Computed values

Task: estimate the DFT (PBEsol) result for Hg4SSe2Te [R3m] (on the lattice of Cd4SSe2Te).
Answer: lowest q = 0 optical phonon frequency ν_opt (minus sign if imaginary) 14.45 cm⁻¹